cubic Fe1 H6 Sr2 (Fm-3m, #225) / GGA-PBEsol / cell volume (Z = 4) 396.4 Å³
Ba4Mg3Al (P4/mmm) / GGA-PBEsol / cell volume (8 atoms) 299.9 Å³ / volume per atom 37.49 Å³
cubic Lu1 Pb1 Pt1 (F-43m, #216) / r²SCAN / cell volume 290.3 Å³ / number of formula units Z 4
tetragonal Cu5 Te1 Y1 (P4/mmm, #123) / HISS / cell volume (7 atoms) 127.5 Å³ / volume per atom 18.22 Å³
orthorhombic Mg1 O2 Zn1 (Pmc21, #26) / r²SCAN / cell volume 94.43 Å³ / number of formula units Z 2
monoclinic Nb3 S1 Se5 (Cm, #8) / PBE+D3(BJ) / cell volume (18 atoms) 370.2 Å³ / volume per atom 20.57 Å³
tetragonal As4 Be1 Mg1 Si2 (I-4, #82) / SCAN / cell volume (Z = 2) 336.7 Å³ / volume per atom 21.04 Å³
orthorhombic Ga1 La1 Mo1 (Imma, #74) / r²SCAN / cell volume (Z = 4) 252.5 Å³ / volume per atom 21.04 Å³
alpha-Bi2Mo3O12 / r2SCAN+D4 / cell volume (68 atoms) 945.2 Å³
monoclinic Se2 Sn3 Te1 (C2/c, #15) / LDA / cell volume 665.9 Å³ / number of atoms in the cell 24
CsC6HO4Cl2·2H2O (P21/c) / r2SCAN+rVV10 / cell volume (Z = 4) 981.6 Å³
monoclinic Au3 Ni1 Pd2 Sn6 (C2/m, #12) / MACE-MPA-0 (machine-learned potential) / cell volume 517.8 Å³ / number of formula units Z 2
cubic As1 Rh1 S1 (P213, #198) / r2SCAN+rVV10 / cell volume 194.2 Å³ / number of formula units Z 4
tetragonal O4 Sn1 Zr1 (I-4m2, #119) / rigid-ion Morse (force field) / cell volume (12 atoms) 165.3 Å³
Tl2BaXeSe2 (R-3m) / r2SCAN+rVV10 / cell volume (hexagonal axes) 718.6 Å³ / number of atoms in the cell 18
monoclinic Ge3 N8 Si3 (C2, #5) / GGA-PBEsol / cell volume (28 atoms) 291.8 Å³
L12 Pt3Ni (Pm-3m) / GGA-PBEsol / cell volume 55.98 Å³ / number of atoms in the cell 4
tetragonal Ir5 Sb5 Ta4 (I-4, #82) / r²SCAN / cell volume (28 atoms) 589.1 Å³
matlockite-type SrBrF / r²SCAN / cell volume 131.6 Å³ / number of atoms in the cell 6
CsCl-type TmAu (Pm-3m, #221) / RPBE / cell volume 46.20 Å³ / number of formula units Z 1
triclinic Mg4 S10 Se1 Te1 (P-1, #2) / GGA-PBEsol / cell volume (16 atoms) 331.1 Å³ / volume per atom 20.70 Å³
cubic Al1 Ru2 W1 (Fm-3m, #225) / GGA-PBE / cell volume (16 atoms) 228.6 Å³
monoclinic Ge2 Pd1 Pt7 (Cm, #8) / r²SCAN / cell volume (Z = 2) 321.2 Å³
hexagonal Lu1 Zr3 (P-6m2, #187) / mBEEF / cell volume (Z = 1) 97.35 Å³
ilmenite MgSnO3 / rigid-ion Morse (force field) / cell volume (hexagonal axes) 343.6 Å³ / number of formula units Z 6 / volume per atom 11.45 Å³
Na3HfNbSi3O12 (Cc) / HSE / cell volume 1067 Å³ / number of atoms in the cell 80 / volume per atom 13.34 Å³
cubic Pt1 Se2 (Fd-3m, #227) / LDA / cell volume 1090 Å³ / number of formula units Z 16
orthorhombic Ba2 Bi3 (Immm, #71) / r2SCAN+rVV10 / cell volume 385.1 Å³ / number of formula units Z 2
orthorhombic Pb4 Se1 Te3 (Pmmm, #47) / MACE-MPA-0 (machine-learned potential) / cell volume (8 atoms) 273.4 Å³
tetragonal O12 Sr4 Ti3 Zr1 (I4mm, #107) / r²SCAN / cell volume (40 atoms) 502.4 Å³
trigonal Pt2 Rh7 (P-31m, #162) / PET-MAD-S 1.6 (machine-learned potential) / cell volume 127.0 Å³ / number of atoms in the cell 9
tetragonal Hg1 Pb4 Se5 (I4/mmm, #139) / GGA-PBEsol / cell volume (20 atoms) 548.6 Å³